Calculated properties

formula  symmetry  theory  static refractive index n(0)  ε$_{inf}$  real part of the complex refractive index at 589 nm  optical birefringence (λ → ∞)  Δn at 589 nm  energy at which direct absorption first reaches 1 per micrometre [eV]
MnRhVSe4  P1  r2SCAN shifted to the HSE06 gap  4.00  16.0  3.85  0.512  0.717  0.98
NaReCl$_{6}$  C2/m, No. 12  r2SCAN+rVV10 shifted to the HSE06 gap  2.59  6.71  2.04  0.936  0.722  1.09